r2SCAN run on monoclinic SnMoO4 [Cc] finished: D_calc = 5.54 g/cm³, E_hull (compound itself excluded from the hull) = 121 meV per atom, cohesive energy per atom = 5.24 eV/atom
HSE06 run on LaBiI6 [P-6] finished: calculated direct gap Eg^dir = 2.58 eV